DFT results

With r²SCAN, we obtain for cubic Cu<sub>3</sub>O<sub>12</sub>Ru<sub>4</sub> [Im-3, no. 204] a d<sub>NN</sub>(Cu–O) of 1.88 Å and a d<sub>NN</sub>(Ru–O) of 1.97 Å.

With r²SCAN, we obtain for rhombohedral Cu<sub>2</sub>Sc<sub>2</sub>Zn<sub>15</sub> [R-3m, no. 166] a closest Zn–Zn contact distance of 2.48 Å, a closest Cu–Cu contact distance of 2.58 Å and a d<sub>NN</sub>(Sc–Cu) of 2.96 Å.

With r²SCAN, we obtain for Ba2RhCuGa6 [R-3m] a d<sub>NN</sub>(Rh–Ga) of 2.45 Å, a d<sub>NN</sub>(Cu–Ga) of 2.53 Å and a d<sub>NN</sub>(Ba–Ga) of 3.51 Å.

With r2SCAN+U+rVV10, we obtain for triclinic Br<sub>4</sub>KMn [P-1, no. 2] a d<sub>NN</sub>(Mn–Br) of 2.46 Å and a d<sub>NN</sub>(K–Br) of 3.22 Å.